Computed values

We ran r2SCAN+rVV10 on InCsO [C2/m] and found that its volume of the conventional unit cell (Z = 4) is 324.4 Å³.